monoclinic silver aluminum gallium oxide (Ag$_3$Al$_2$GaO$_6$) (C2/m); ωB97X (remark: doubtful: it includes the strain energy of another functional's geometry); AgAlO$_2$–AgGaO$_2$ mixing energy (R$\bar{3}$m endmembers as reference): 4.348 meV/atom